First-principles data

GGA-PBEsol predicts that Sr7CaNi4 in P1 has a unit cell volume of 402.5 Å³ and a number of formula units Z of 1.
r2SCAN+U predicts that RbMn4(PO4)3 in Pnnm, No. 58 has a unit cell volume of 1074 Å³, a number of atoms in the cell of 80 and a volume per atom of 13.42 Å³.